formula & symmetry & case & theory & remark & result \\
\hline
BaCu2Ga & R-3m, rhombohedral & - & r2SCAN & - & Fermi-level DOS projected onto Ba 5d orbitals (per eV per Ba atom) 0.60; Fermi-level DOS projected onto Cu 3d orbitals (per eV per Cu atom) 0.12; Fermi-level DOS projected onto Ga 4s orbitals (per eV per Ga atom) 0.038; Fermi-level DOS projected onto Ga 4p orbitals (per eV per Ga atom) 0.64 \\
cotunnite-type MnF2 & Pnma & (001) surface, 6.9 Å film & HSE06 & not the ground state & magnetic moment 1.67 μ_B/atom \\
Ac2O2(SO4) & C2/c, monoclinic & - & r2SCAN+SOC & - & valence-band spin splitting 0.00 meV; valence-band spin-splitting strength α_v 0.00 eV Å; magnitude of the conduction-band spin splitting 0.00 meV; conduction-band spin-splitting coefficient α 0.00 eV Å \\
IrPdGeSi & Pmn2_1, orthorhombic & - & PET-OMat-S (machine-learned potential) & - & lowest zone-centre optic mode frequency (negative when imaginary) 85.33 cm-1 \\
Ba2TaS4 (001) & I4/mmm, tetragonal & - & r2SCAN+rVV10 & - & surface energy γ 0.49 J m-2 \\
R3c BiFeO3(11-20) on P42/mnm SnO2(100), fit 2 & - & - & r2SCAN+rVV10 with HSE06 band edges & - & valence-band offset (BiFeO3 minus SnO2) 0.869 eV; conduction-band offset (BiFeO3 minus SnO2) 1.40 eV \\
Li2CN2 & I4/mmm, tetragonal & interstitial Cu & r2SCAN with HSE06 band edges & - & trap level E_t − E_v (+/0) 2.72 eV; trap depth E_c − E_t (+/0) 2.17 eV; trap level E_t − E_v (0/−) 3.47 eV; trap depth E_c − E_t (0/−) 1.43 eV \\
La2AuZn3Al4 & P-4m2, tetragonal & - & r2SCAN & - & interband ε_2 at 0.5 eV 41; interband ε_2 at 0.75 eV 31; interband ε_2 at 1 eV 25; interband ε_2 at 1.25 eV 26; interband ε_2 at 1.5 eV 25; interband ε_2 at 2 eV 25 \\